Calculations on orthorhombic Li₂K₃F₆ [Fmmm] with DFT-r2SCAN yield a net moment of 0.09 μB/atom.

Calculations on tetragonal Ir₃RhSr₂Sb₄ [P-4m2] with DFT-r2SCAN yield a net moment of 0.06 μB/atom.

With revTPSS, we obtain for tetragonal copper iron diselenide (CuFeSe₂) [P-42m] (remark: in its own antiferromagnetic order) a net moment of 0.00 μB/atom.

With DFT-HSE06, we obtain for trigonal dialuminum tritelluride (Al₂Te₃) [P3₁] a net moment of 0.00 μB/atom.

With r2SCAN+rVV10, we obtain for trigonal Mg₁₁(CN₂)₉(OH)₂Cl₂ [P-3m1] a net moment of 0.00 μB/atom.

Calculations on rhombohedral CaBa₂C₆O₆N₆ [R-3] with DFT-r2SCAN yield a net moment of 0.00 μB/atom.

Calculations on monoclinic Ni₂K₂TeO₆ [C2/m] with r2SCAN+U yield a net moment of 0.00 μB/atom.

With AM05, we obtain for tetragonal HgMn₄O₅ [I4/m] (spins ferromagnetic) a net moment of 1.92 μB/atom.